Crystal, Space group, System, lab value, Functional, Calculated band gap [eV]
CaCd2As2, "P-3m1, trigonal", -, -, DFT-HSE06, 1.11
TiWP2, P-3m1, -, -, DFT-r2SCAN, 0.00
AlTiAsO6, P312, -, -, DFT-HSE06, 3.42
normal spinel ZnFe2O4, -, based on the r²SCAN + U crystal structure, band gap = 1.92 eV (spinel), DFT-HSE06, 2.86
InGa3AsSb3, "Cm, monoclinic", at a pressure of 6 GPa, -, vdW-DF-cx, 0.00
C6H14ClEuN10O7, P-1, -, -, DFT-HSE06, 2.19
Ba2SrSc2O6, "I4/mmm, tetragonal", -, -, DFT-r2SCAN, 3.03
Rb2AlH2F3, Cmmm, -, -, G0W0 with spin-orbit coupling, 8.06